DFT results

Task: estimate the r²SCAN result for glassy Zr0.59Hf0.35Ti0.06O2 (remark: a learned potential made the glass).
Answer: DC dielectric constant 22.523